DFT results

1. Tl2Mn3O8 (space group C2/m): r2SCAN+U thallium 6s density of states at the Fermi energy per eV per thallium atom 0.062, thallium 6p density of states at the Fermi energy per eV per thallium atom 0.010, manganese 3d density of states at the Fermi energy per eV per manganese atom 0.18, oxygen 2p density of states at the Fermi energy per eV per oxygen atom 0.057